Computed values

amorphous C56H26B10N8 at 2.918 g/cm³ by r²SCAN with HSE06's shift (remark: a learned potential made the glass; this method failed a lab check: refractive index) -> refractive index (633 nm) 2.422
amorphous silicon potassium titanium oxide (K/(Si+K+Ti) = 0.13, Ti/(Si+K+Ti) = 0.06) by r²SCAN with HSE06's shift (remark: a learned potential made the glass) -> refractive index (633 nm) 1.493
amorphous Zn-Sn-In-O (cation ratio Zn:Sn:In = 42:32:26) by r²SCAN with HSE06's shift (remark: a learned potential made the glass) -> refractive index (633 nm) 2.103
amorphous In-Sn-O (cation ratio In:Sn = 82:18) by r²SCAN with HSE06's shift (remark: a learned potential made the glass) -> refractive index (633 nm) 2.130
amorphous SiBCN (atomic ratio Si:B:C:N = 27:36:13:24, ρ = 2.659 g/cm³) by r²SCAN with HSE06's shift (remark: a learned potential made the glass; this method failed a lab check: refractive index) -> refractive index (633 nm) 3.091
amorphous SnInAlOx (Sn:In:Al = 62:21:17) by r²SCAN with HSE06's shift (remark: a learned potential made the glass) -> refractive index (633 nm) 2.046